Computed values

Q: What does PET-OMat-S (machine-learned potential) give for TiPt6Sn (space group P4/mmm)?
A: The cell volume is 128.4 Å³ and the number of formula units Z is 1.

Task: estimate the PBEsol result for InGa2AsSb2 (space group Cm).
Answer: cell volume 339.8 Å³ and number of atoms in the cell 12

Task: estimate the PBE+D3(BJ) result for TiSn2S3Se3 (space group P3m1).
Answer: cell volume (Z = 1) 203.8 Å³

Task: estimate the WC result for silver indium ditelluride chalcopyrite.
Answer: cell volume 539.5 Å³ and number of formula units Z 4

Q: What does r2SCAN give for NiIr3Ge4 (space group Pm)?
A: The cell volume (8 atoms) is 120.9 Å³.

Task: estimate the r²SCAN+U result for Ba2AcUO6 (space group P21/c).
Answer: cell volume (20 atoms) 364.6 Å³

Task: estimate the r2SCAN result for lautite (CuAsS) (space group Pnma).
Answer: cell volume (Z = 4) 231.2 Å³

Q: What does r2SCAN give for Cs2Li3Lu9O16 (space group P-3m1)?
A: The cell volume is 467.7 Å³ and the number of formula units Z is 1.

Task: estimate the optB88-vdW result for ordered SrSe0.5Te0.5 (space group P4/nmm).
Answer: cell volume (8 atoms) 315.5 Å³

Task: estimate the HSE06 result for HfSn2S6 (space group P-31m).
Answer: cell volume (9 atoms) 241.5 Å³

Task: estimate the r2SCAN result for Pt3Ga (space group P4/mmm).
Answer: cell volume 59.60 Å³, number of atoms in the cell 4 and volume per atom 14.90 Å³

Q: What does r2SCAN give for titanium(IV) carbonate (space group Pa-3)?
A: The cell volume is 425.5 Å³ and the number of formula units Z is 4.